First-principles data

At the r2SCAN+rVV10 level, NpBr3 (P63/m) shows a phonon free energy at 50 K of 19 meV/atom, a phonon free energy at 100 K of 12 meV/atom, a phonon free energy at 200 K of -17 meV/atom, a phonon free energy at 298 K of -57 meV/atom, a phonon free energy at 600 K of -224 meV/atom and a phonon free energy at 1000 K of -506 meV/atom. According to r2SCAN+U, ZnVSiO5 (P-1) has a phonon free energy at 50 K of 82 meV/atom, a phonon free energy at 100 K of 80 meV/atom, a phonon free energy at 200 K of 73 meV/atom, a phonon free energy at 298 K of 59 meV/atom, a phonon free energy at 600 K of -16 meV/atom and a phonon free energy at 1000 K of -168 meV/atom.